Computed values

At the DFT-HSE06 level, Al on Ga's site next to Be on Ga's site in β-Ga2O3 (space group C2/m) (remark: shallow levels aren't counted) shows a maximum stable defect charge q of 1 e and a lowest stable charge state of -1 e. According to DFT-HSE06, the vacancy-Ag pair (V_Zn–Ag_Zn) in cubic ZnS (remark: Ag_Zn–v_Zn(+1) can rearrange into a lower defect; the host may rearrange around Ag_Zn–v_Zn(+1); Ag_Zn–v_Zn can rearrange into a lower defect; shallow levels aren't counted) has a maximum stable defect charge q of 1 e. According to DFT-HSE06, the Mn-Be pair (Mn_Ga–Be_Ga) in wurtzite GaN (remark: shallow levels aren't counted) has a maximum stable defect charge q of 1 e and a lowest stable charge state of -2 e. At the DFT-HSE06 level, the F-B pair (F_i–B_Si) in 4H-SiC (space group P63mc) (remark: B_Si–F_i can rearrange into a lower defect; shallow levels aren't counted) shows a maximum stable defect charge q of 0 e and a lowest stable charge state of -2 e. According to DFT-HSE06, Ga on Zr's site next to Ti on Zr's site in monoclinic ZrO2 (space group P21/c) (remark: the host may rearrange around Ga_Zr–Ti_Zr(+2); a level of Ga_Zr–Ti_Zr may be missing; shallow levels aren't counted) has a maximum stable defect charge q of 2 e. According to DFT-HSE06, the Na-N pair (Na_Cu–N_O) in cuprite Cu2O (remark: shallow levels aren't counted) has a maximum stable defect charge q of 0 e and a lowest stable charge state of -1 e. At the DFT-HSE06 level, Al on Si's site next to interstitial H in α-quartz SiO2 (space group P3221) (remark: shallow levels aren't counted) shows a maximum stable defect charge q of 1 e. According to DFT-HSE06, the H-H pair (H_i–H_i) in fluorite CaF2 (remark: shallow levels aren't counted) has a maximum stable defect charge q of 2 e and a lowest stable charge state of -2 e. At the DFT-HSE06 level, the vacancy-Sn pair (V_As–Sn_In) in CuAu-I ordered In0.5Ga0.5As (chemically ordered alloy) (remark: shallow levels aren't counted) shows a maximum stable defect charge q of 2 e and a lowest stable charge state of 0 e.